Compound  Symmetry  System  Theory  Result
rhombohedral molybdenum carbide (Mo₄C₃)  No. 166  -  HSE06 hybrid DFT  DOS within ~0.2 eV of EF 0.355 states/eV per atom
trigonal TiSi₃VC₅  No. 156  in the TiSi₃TaC₅ lattice  GAM  DOS within ~0.2 eV of EF 0.265 states/eV per atom; spin polarisation in the vicinity of the Fermi level 18.73 %; highest spin magnetic moment among all atomic sites 0.772 μ_B
orthorhombic Sr₄Ag₃Sn intermetallic  No. 25  under biaxial strain of +3% in the (001) plane, other dimensions fixed  AM05  DOS within ~0.2 eV of EF 0.692 states/eV per atom
tetragonal Li₃Zn intermetallic  No. 123  -  r2SCAN meta-GGA  DOS within ~0.2 eV of EF 0.403 states/eV per atom; ħω_p (directional average) 6.993 eV; basal-plane Drude plasma energy ħω_p 7.308 eV; c-axis unscreened plasma energy 6.318 eV; orientationally averaged ρλ figure of merit 9.651 10⁻¹⁶ Ω m²; basal-plane ρλ 9.031 10⁻¹⁶ Ω m²
Hf2OS  P63/mmc  -  HISS  DOS within ~0.2 eV of EF 0.246 states/eV per atom
monoclinic Fe₄ZnGa intermetallic  No. 12  (010) surface plane, t_film = 4.0 Å  HSE06 hybrid DFT  DOS within ~0.2 eV of EF 0.349 states/eV per atom; spin polarisation in the vicinity of the Fermi level -11.70 %; highest spin magnetic moment among all atomic sites 3.146 μ_B
tetragonal PtAu₄ intermetallic  No. 87  -  DFT-LDA  DOS within ~0.2 eV of EF 0.319 states/eV per atom
tetragonal ZrScAg₈ intermetallic  No. 83  -  HSE06 hybrid DFT  DOS within ~0.2 eV of EF 0.194 states/eV per atom
tetragonal AgAlOSe  No. 129  -  LDA+U  DOS within ~0.2 eV of EF 0.196 states/eV per atom
tetragonal CaLiGa₃ intermetallic  No. 119  -4.5% [100] uniaxial strain  sX-LDA  DOS within ~0.2 eV of EF 0.316 states/eV per atom
Ti₂AlC MAX phase  -  +1% [0001] uniaxial strain  r2SCAN meta-GGA  DOS within ~0.2 eV of EF 0.328 states/eV per atom; energy relative to the unstrained structure 1.182 meV/atom; uniaxial stress σ (positive in tension) 2.703 GPa
orthorhombic Cd₂HgSeTe₂  No. 44  -  DFT (PBEsol)  DOS within ~0.2 eV of EF 0.440 states/eV per atom